Task: estimate the r2SCAN result for BaNb7O9 (P4/mmm, tetragonal) (at 600 kelvin) (remark: metallic, and in good metals electrons carry most of the heat; by r2SCAN, their part is 20 W/(m K) at 300 K; the lattice part leaves out scattering by electrons, so may be too high).
Answer: phonon thermal conductivity (κ_ph) 6.1 W/mK, lattice contribution to thermal conductivity in the isotopically pure limit 6.2 W/mK, κ_ph with boundary scattering for 100 nm grains 5.1 W/mK, lattice component of thermal diffusivity 2.0 mm²/s, volumetric heat capacity at constant volume 3.02 MJ/(m³ K) and anharmonic phonon linewidth as a percentage of phonon frequency (weighted by heat capacity) 1.5

Q: What does r2SCAN+rVV10 give for Fd-3m La2Hf2O7(110) on Fm-3m GeTe(110)?
A: The work of separation is 0.486 J/m2, the minimum atom–atom distance between film and substrate is 1.86 Å and the potential step due to the interface dipole is -1.32 eV.

Q: What does r2SCAN+U+rVV10 give for VBr2 (P-3m1, trigonal) (at 600 kelvin)?
A: The phonon thermal conductivity along the a axis is 5.9 W/mK, the lattice thermal conductivity along [010] is 5.9 W/mK and the κ_ph ∥ c is 0.60 W/mK.

Task: estimate the HSE06 result for Ca on Y's site next to Ca on Y's site in cubic Y2O3 (Ia-3).
Answer: M_tot (q = 0) 0 μ_B and M_tot (q = -2) 0 μ_B

Task: estimate the r2SCAN shifted to the HSE06 gap result for Ca2HgAsP (Cmc21, orthorhombic).
Answer: theoretical absorption onset relative to the band gap 0.23 eV, photon energy hν at the 10 per micron onset of direct absorption 2.00 eV, optical absorption coefficient for vertical transitions at a wavelength of 589 nm 11 per μm and ideal PCE at 0.5 μm absorber thickness (direct transitions only) 27.1 %

Task: estimate the r2SCAN+rVV10 result for SrIrGe (P4/nmm, tetragonal).
Answer: absorptive part of the interband relative permittivity at 0.5 eV 13, absorptive part of the interband relative permittivity at 0.75 eV 11, absorptive part of the interband relative permittivity at 1 eV 14, absorptive part of the interband relative permittivity at 1.25 eV 12, absorptive part of the interband relative permittivity at 1.5 eV 13 and absorptive part of the interband relative permittivity at 2 eV 15

Q: What does r2SCAN give for BaPb2BrF5 (P4/nmm)?
A: The convex hull distance ΔE_hull is 0.0 meV atom⁻¹, the cohesive energy per atom is 4.39 eV atom⁻¹, the mass per unit volume is 6.99 g/cm^3 and the formation enthalpy with spin-orbit coupling is -2.820 eV atom⁻¹.

Q: What does MS-PBEl give for MnCu (P4/mmm, tetragonal)?
A: The magnetic moment is 0.00 μB per atom.

Q: What does r2SCAN give for Ti4MoSi3 (Cmmm)?
A: The heat of formation is -0.55 eV atom⁻¹.

Task: estimate the r2SCAN result for In15SnO24 (C2, monoclinic).
Answer: DOS(E_F) 0.032 per eV per atom

Q: What does r2SCAN with HSE06 band edges give for Al on Si's site in La2Si2O7 (C2/m) (in the growth that favours it most)?
A: The formation energy at the VBM for charge state +1 is 2.15 eV, the formation energy at the VBM for charge state 0 is 2.38 eV and the formation energy at the VBM for charge state -1 is 3.40 eV.

Task: estimate the LDA result for Ti2MoCo6Ni3 (R3m, rhombohedral).
Answer: density of states within about 0.4 eV of the Fermi energy 0.999 states/eV per atom

Q: What does LDA give for Mg3CdHg4Se8 (C2, monoclinic) (remark: doubtful: it includes the strain energy of another functional's geometry)?
A: The heat of formation is -0.60 eV atom⁻¹.

Q: What does OFR2 give for Hf7TiC6N2 (Cm, monoclinic)?
A: The density of states within about 0.4 eV of the Fermi energy is 0.152 states/eV per atom.

Experimentally, Sr2MnGe2OS6 (P-421m) has a band gap of 3.51 eV (tetragonal).
Q: What does HSE06 give for Sr2MnGe2OS6 (P-421m, tetragonal)?
A: The theoretical band-gap energy is 3.46 eV.

Q: What does r2SCAN give for Ca3Au4Al7 (C2/m, monoclinic)?
A: The reflectivity for light of wavelength 450 nm is 62 %, the reflectivity for light of wavelength 550 nm is 66 %, the reflectivity for light of wavelength 633 nm is 66 % and the reflectivity for light of wavelength 650 nm is 66 %.

Q: What does r2SCAN+rVV10 give for tetragonal Ba2ZnN2 (001) on cubic CaSe (100)?
A: The work of separation is 1.07 J/m2, the minimum atom–atom distance between film and substrate is 2.58 Å and the potential step due to the interface dipole is -3.32 eV.

Q: What does r2SCAN give for Ba3Ca3Mn2N8 (P212121, orthorhombic)?
A: The average net Bader charge per Ba atom is 1.40 e, the average net Bader charge per Ca atom is 1.48 e, the average net Bader charge per Mn atom is 1.55 e and the average net Bader charge per N atom is -1.47 e.

Task: estimate the HSE06 result for LiC2O2 (C2/m, monoclinic) ((010) plane strained biaxially by +1%).
Answer: theoretical direct band gap 4.118 eV, strain energy 0.686 meV atom⁻¹ and mean in-plane normal stress in the tension-positive convention 0.957 GPa

Task: estimate the rVV10 result for NbMo4PtAl2 (Pm).
Answer: atomic volume 16.0 A^3/atom

Q: What does r2SCAN give for Na3BiO3 (I-43m)?
A: The electron DOS effective mass is 17 mₑ, the N_C (300 K) is 1.8e+21 cm⁻³, the energy of the next conduction band above the lowest one is 0.00 eV, the hole effective mass is 12 mₑ, the m*_DOS,h is 20 mₑ and the valence band effective density of states N_v at room temperature is 2.2e+21 cm⁻³.

Task: estimate the r2SCAN + SOC result for electron carriers in Sr2Sb2O2Se3 (C2/m, monoclinic) (remark: The undoped crystal's own electrons and holes change the coefficient by 10 μV/K or more up to 10¹⁸ per cm³ at 900 K, and the second set's often at heavier doping and lower temperature too. Those values hang on the gap, and on giving electrons and holes the same relaxation time. r2SCAN usually makes a gap too narrow. HSE06 gives these bands a gap of 1.12 eV).
Answer: thermoelectric power at 600 K and a carrier density of 1e+18 cm⁻³ -594 μV/K, thermoelectric power at 600 K and a carrier density of 1e+19 cm⁻³ -398 μV/K, thermoelectric power at 600 K and a carrier density of 1e+20 cm⁻³ -214 μV/K and thermoelectric power at 600 K and a carrier density of 1e+21 cm⁻³ -80 μV/K

Task: estimate the HSE06 with r2SCAN's spin-orbit shift result for a MoSe2/WS2 heterobilayer.
Answer: theoretical bandgap of WS2 2.044 eV and theoretical bandgap of MoSe2 1.795 eV

Task: estimate the G₀W₀@r2SCAN result for N2S3O (Cc).
Answer: offset of the lowest direct bandgap above the fundamental bandgap in one-shot GW before excitonic corrections 0.07 eV

Q: What does r2SCAN+U give for MgV(CO3)2 (R-3, rhombohedral)?
A: The vibrational free energy at 50 K is 110 meV atom⁻¹, the vibrational free energy at 100 K is 109 meV atom⁻¹, the vibrational free energy at 200 K is 104 meV atom⁻¹, the vibrational free energy at 298 K is 93 meV atom⁻¹, the vibrational free energy at 600 K is 31 meV atom⁻¹ and the vibrational free energy at 1000 K is -100 meV atom⁻¹.

Task: estimate the TM result for Zn2Sc2Zr (I4/mmm, tetragonal).
Answer: heat of formation -0.15 eV atom⁻¹

Task: estimate the rev-vdW-DF2 result for CrSi (P213).
Answer: spin magnetic moment of Cr 0.00 μ_B

Task: estimate the r2SCAN result for SrNiSn3 (I4mm, tetragonal).
Answer: CIELAB lightness L* 82, color coordinate a* -2, CIELAB b* (+ yellow, − blue) 4 and CIELAB chroma C* 4

Task: estimate the r2SCAN result for MgZn2Al6 (C2/m, monoclinic).
Answer: reflectivity for light of wavelength 450 nm 88 %, reflectivity for light of wavelength 550 nm 87 %, reflectivity for light of wavelength 633 nm 84 % and reflectivity for light of wavelength 650 nm 83 %

Q: What does r2SCAN+rVV10 give for amorphous Se57Te37Ge6 (remark: a learned potential made the glass)?
A: The c_v (harmonic, 100 K) is 0.199 J/(g K), the c_v (harmonic, 150 K) is 0.226 J/(g K), the c_v (harmonic, 200 K) is 0.239 J/(g K), the c_v (harmonic, 250 K) is 0.245 J/(g K), the c_v (harmonic, 300 K) is 0.249 J/(g K) and the c_v (harmonic, 400 K) is 0.253 J/(g K).

Q: What does HSE06 + SOC give for hole carriers in BaBiBS4 (C2/m, monoclinic)?
A: The thermoelectric power at 900 K and a carrier density of 1e+18 cm⁻³ is 686 μV/K, the thermoelectric power at 900 K and a carrier density of 1e+19 cm⁻³ is 488 μV/K, the thermoelectric power at 900 K and a carrier density of 1e+20 cm⁻³ is 294 μV/K and the thermoelectric power at 900 K and a carrier density of 1e+21 cm⁻³ is 120 μV/K.

Task: estimate the r2SCAN+rVV10 shifted to the HSE06 gap result for C11H9AuCl3N (P-1, triclinic).
Answer: theoretical absorption onset relative to the band gap 0.00 eV, photon energy hν at the 10 per micron onset of direct absorption 4.13 eV, optical absorption coefficient for vertical transitions at a wavelength of 589 nm 0.00 per μm and ideal PCE at 0.5 μm absorber thickness (direct transitions only) 8.6 %